r2SCAN run on PtAg3 (No. 221) finished: conventional cell volume = 66.65 Å³, number of atoms in the cell = 4
PBEsol run on Cd3MgS2Se2 (No. 160) finished: conventional cell volume (hexagonal axes, 24 atoms) = 620.2 Å³
PBEsol run on calcite-type indium borate finished: conventional cell volume (hexagonal axes) = 315.4 Å³, number of atoms in the cell = 30, volume per atom = 10.51 Å³
SevenNet-0+D3(BJ) (machine-learned potential) run on HfSnO4 (No. 8) finished: conventional cell volume = 347.8 Å³, number of atoms in the cell = 24
r2SCAN run on Li2SrCu2P2 (No. 166) finished: conventional cell volume (hexagonal axes, Z = 3) = 343.1 Å³
r2SCAN+SOC run on TaTi3Mo2 (No. 123) finished: conventional cell volume (6 atoms) = 99.73 Å³, volume per atom = 16.62 Å³
PBE run on CaPbP (No. 187) finished: conventional cell volume = 82.23 Å³, number of formula units Z = 1, volume per atom = 27.41 Å³
HSE06 run on anatase TiO2 (I41/amd) finished: conventional cell volume (Z = 4) = 135.6 Å³
BLYP run on LiAgB2Si2 (No. 164) finished: conventional cell volume = 88.16 Å³, number of atoms in the cell = 6
PBEsol run on SrV2O6 (C2/m) finished: conventional cell volume = 231.6 Å³, number of atoms in the cell = 18, volume per atom = 12.87 Å³
MACE-MPA-0 (machine-learned potential) run on ZnO (F-43m) finished: conventional cell volume = 99.40 Å³, number of formula units Z = 4
rigid-ion Morse (force field) run on ScLiO2 (No. 194) finished: conventional cell volume = 102.9 Å³, number of atoms in the cell = 8, volume per atom = 12.87 Å³
r2SCAN+rVV10 run on LiCuTe (No. 216) finished: conventional cell volume (Z = 4) = 222.8 Å³, volume per atom = 18.57 Å³
r2SCAN run on TiMnFe4 (No. 164) finished: conventional cell volume (Z = 1) = 75.84 Å³, volume per atom = 12.64 Å³
r2SCAN run on Zr2CdZnAl4 (No. 123) finished: conventional cell volume = 140.3 Å³, number of formula units Z = 1
r2SCAN run on K3LaF7 (Cm) finished: conventional cell volume (22 atoms) = 420.0 Å³